DFT results

SevenNet-l3i5 (machine-learned potential) gives Rb2Cs2ThO4 in C2/m a bulk modulus of 22 GPa.
DFT-r2SCAN predicts that Nb1 Pd2 Rh1 in I4/mmm, No. 139 has an interband ε2 (0.5 eV) of 57, an interband ε2 (0.75 eV) of 37, an interband ε2 (1 eV) of 34, an interband ε2 (1.25 eV) of 37, an interband ε2 (1.5 eV) of 30 and an interband ε2 (2 eV) of 48.
r²SCAN+rVV10 gives Ag1 Se2 Sr1 Te1 Y1 in Cmcm, No. 63 a field gradient Vzz (Y) of 3.50 ×10²¹ V/m², a field gradient's asymmetry (Y) of 0.20, a field gradient Vzz (Te) of 10.2 ×10²¹ V/m², a field gradient's asymmetry (Te) of 0.88, a field gradient Vzz (Se) of 10.5 ×10²¹ V/m² and a field gradient's asymmetry (Se) of 0.32.
DFT-HSE06 gives the vacancy–aluminum complex (V_{Zn}–Al_{Zn}) in zinc-blende ZnSe in F-43m, No. 216 a binding energy (positive if they attract) (Al_Zn(+1) + v_Zn(-1) → Al_Zn–v_Zn(0)) of 0.55 eV and a binding energy (positive if they attract) (Al_Zn(+1) + v_Zn(-2) → Al_Zn–v_Zn(-1)) of 0.85 eV.